Calculated properties

Q: What does r2SCAN with HSE06 band edges give for a CuGa₂/GaSb(110) Schottky junction (remark: this method failed its lab check)?
A: The n-type Schottky barrier is 0.44 eV and the p-type Schottky barrier is 0.10 eV.

Task: estimate the r2SCAN+rVV10 with HSE06 band edges result for Pd(100)/Cu₂CdSnTe₄(001) (remark: this method failed a lab check: a barrier's change between two metals on one substrate).
Answer: n-type Schottky barrier 0.34 eV and p-type Schottky barrier 0.17 eV